DFT results

BaCaTi₂O₆ (P4/mmm)
functional: MACE-MPA-0 (machine-learned potential)
conventional cell volume (10 atoms): 124.2 Å³

MgTiSiO₅ (Cc)
functional: r²SCAN
conventional cell volume (32 atoms): 355.4 Å³
volume per atom: 11.11 Å³

BaMg₆Ag₂Au₂ (Amm2)
functional: PBEsol
conventional cell volume (22 atoms): 477.8 Å³

Ca2H3Cl (P-3m1)
functional: PBEsol
remark: doubtful: it relaxed to a cell whose proportions differ from the given one's by over 8%
conventional cell volume (6 atoms): 80.80 Å³
volume per atom: 13.47 Å³